Calculated properties

Ag2IrCl6 in R-3; vdW-DF3-opt2; volume of the conventional unit cell (hexagonal axes): 597.5 Å³; number of atoms in the cell: 27